First-principles data

Calculations on antifluorite Mg2Ge [Fm-3m] with r²SCAN yield a theoretical Eg of 0.43 eV. Experimentally, Mg2Ge (Fm-3m) has a band gap of 0.54 eV (antifluorite, 298 K).
Calculations on As₄Co₃IrTi₄ [P4̄3m] with HSE yield a theoretical Eg of 1.37 eV.